| Compound | Symmetry | Functional | Result |
|---|---|---|---|
| C11H19NO6 | P-1 | r²SCAN+rVV10 | electron mass (at 18° from c) 23 m_e; electron mass (at 22° from the normal to the ac plane) 30 m_e |
| La2SiCl2 | R-3m, #166 | r²SCAN+rVV10 | electron mass (in the ab plane) 0.30 m_e; electron mass (along c) 2.2 m_e |
| LiLa3SnS7 | P63, #173 | r2SCAN | electron mass (in the ab plane) 4.2 m_e; electron mass (along c) 0.61 m_e |
| PtScTaO6 | P42nm, #102 | r2SCAN | electron mass (in the ab plane) 0.69 m_e; electron mass (along c) 0.75 m_e |
| Cs2KTlF6 | C2/m | r2SCAN | electron mass (at 7° from the normal to the bc plane) 0.90 m_e; electron mass (across that direction) 0.89 m_e |
| K2FeO4 | Pnma, #62 | r²SCAN+U | electron mass (along b) 2.4 m_e; electron mass (along c) 7.0 m_e |
| AcHfIrO6 | P312 | r2SCAN | electron mass (in the ab plane) 8.0 m_e |
| In2SnI2Br2 | C2/m, #12 | r²SCAN+rVV10 | electron mass (along b) 0.28 m_e; electron mass (at 19° from a) 0.76 m_e; electron mass (at 19° from the normal to the ab plane) 1.8 m_e |
| SrMg2Bi2 | P-3m1, #164 | r²SCAN+rVV10 | electron mass (in the ab plane) 0.18 m_e; electron mass (along c) 0.42 m_e |
| Sr4HfZr3O12 | P-1, #2 | r2SCAN | electron mass (at 17° from [111]) 0.76 m_e; electron mass (at 14° from [11−1]) 0.79 m_e; electron mass (at 10° from [1−10]) 0.97 m_e |
| Cr4OF11 | C2 | r²SCAN+U | electron mass (along a) 14 m_e; electron mass (along b) 24 m_e |
| Sr2ErMoO6 | P21/c | r²SCAN+U | electron mass (along b) 0.68 m_e; electron mass (along a) 0.75 m_e; electron mass (normal to the ab plane) 12 m_e |